Calculated properties

r²SCAN gives ZnS2O6F2 in No. 148 a volume of the unit cell (hexagonal axes) of 457.7 Å³ and a number of atoms in the cell of 33. MACE-MPA-0 (machine-learned potential) predicts that CuMnLa in No. 74 (remark: not the ground state) has a volume of the unit cell (Z = 4) of 227.0 Å³. OFR2 gives Mo5Ta2 in No. 12 a volume of the unit cell of 224.5 Å³ and a number of formula units Z of 2. HSE gives Cu2BiLaO4 in No. 164 a volume of the unit cell of 141.2 Å³ and a number of formula units Z of 1. r²SCAN predicts that Y2HfNbO7 in Cm has a volume of the unit cell (Z = 4) of 594.5 Å³. GGA-PBEsol predicts that Ga6Cu6Th in No. 71 has a volume of the unit cell (Z = 2) of 378.3 Å³. PBE+U gives CrZr2Ag2F14 in No. 5 a volume of the unit cell of 590.9 Å³, a number of formula units Z of 2 and a volume per atom of 15.55 Å³. r²SCAN gives MgBaLi in No. 91 a volume of the unit cell of 419.4 Å³, a number of formula units Z of 4 and a volume per atom of 34.95 Å³. r²SCAN predicts that Zn2SiSe4 in No. 122 has a volume of the unit cell (Z = 4) of 653.0 Å³ and a volume per atom of 23.32 Å³. GGA-PBEsol gives InAgAu in No. 129 a volume of the unit cell of 111.7 Å³, a number of formula units Z of 2 and a volume per atom of 18.62 Å³. r²SCAN0 gives CsCl-type caesium bromide a volume of the unit cell (Z = 1) of 80.06 Å³ and a volume per atom of 40.03 Å³. MACE-MPA-0 (machine-learned potential) gives Pb2Cd2SnSe5 in P1 a volume of the unit cell (Z = 1) of 269.6 Å³. PET-OMat-S (machine-learned potential) gives C15 HfNi2 in Fd-3m a volume of the unit cell (24 atoms) of 328.9 Å³. r²SCAN gives GaAg2ScS4 in No. 82 a volume of the unit cell of 365.7 Å³, a number of formula units Z of 2 and a volume per atom of 22.86 Å³. PET-MAD-S 1.6 (machine-learned potential) gives In5N2PSbAs in No. 8 a volume of the unit cell (20 atoms) of 456.6 Å³. r²SCAN predicts that bismuthyl fluoride in No. 70 has a volume of the unit cell (Z = 16) of 749.1 Å³ and a volume per atom of 15.61 Å³. GGA-PBEsol predicts that Be2TeO in No. 65 has a volume of the unit cell (Z = 4) of 225.7 Å³. HSE predicts that beryllium monoxide in No. 216 has a volume of the unit cell (8 atoms) of 54.50 Å³ and a volume per atom of 6.812 Å³. DFT-LDA predicts that Ga2AlLa in No. 164 has a volume of the unit cell (Z = 2) of 177.3 Å³ and a volume per atom of 22.16 Å³. r²SCAN gives B1 lanthanum monotelluride a volume of the unit cell of 274.0 Å³ and a number of atoms in the cell of 8. r²SCAN gives CaC2N2S2 in No. 15 a volume of the unit cell of 484.7 Å³ and a number of atoms in the cell of 28. r²SCAN+rVV10 predicts that Ge2TeS6 in P1 has a volume of the unit cell of 254.2 Å³ and a number of atoms in the cell of 9. PW91 gives Al3GaSc2N6 in No. 156 a volume of the unit cell (12 atoms) of 117.3 Å³. r²SCAN predicts that GaAsSSe3 in P1 has a volume of the unit cell (Z = 1) of 162.3 Å³. GGA-PBEsol gives SrO2 in Cmcm a volume of the unit cell (Z = 4) of 204.3 Å³. r²SCAN+rVV10 predicts that GeAs2Te4 in No. 12 has a volume of the unit cell (Z = 2) of 401.4 Å³ and a volume per atom of 28.67 Å³. PET-OMAD-S (machine-learned potential) predicts that dibismuth tritelluride in No. 166 has a volume of the unit cell (hexagonal axes) of 483.9 Å³ and a number of formula units Z of 3. DFT-LDA predicts that PdCa2O4 in No. 65 has a volume of the unit cell of 190.4 Å³ and a number of formula units Z of 2. r²SCAN gives Hg2Nb2O7 in C2/c a volume of the unit cell (44 atoms) of 601.0 Å³. PET-MAD-S 1.6 (machine-learned potential) gives SnIn2Ag7Au2 in No. 38 a volume of the unit cell of 458.9 Å³ and a number of atoms in the cell of 24. MACE-MPA-0 (machine-learned potential) gives Ti4GeN2O in No. 38 a volume of the unit cell (16 atoms) of 178.1 Å³. r²SCAN+U predicts that USbO5 in No. 15 has a volume of the unit cell (Z = 4) of 390.9 Å³ and a volume per atom of 13.96 Å³.